First-principles data

## silver chromium fluoride AgCrF₄ (space group P2₁/c)
r2SCAN+U results
cell volume V: 154.3 Å³
number of atoms in the cell: 12

## C15 ZrZn2 (space group Fd-3m)
vdW-DF2 results
cell volume (Z = 8): 435.6 Å³
volume per atom: 18.15 Å³

## ZnLa₂SiO₆ (space group P4/mmm)
PET-OMat-S (machine-learned potential) results
cell volume V: 115.5 Å³
number of atoms in the cell: 10

## BiSbTe₃ (space group R3m)
rev-vdW-DF2 results
conventional cell volume (hexagonal axes): 506.1 Å³
number of atoms in the cell: 15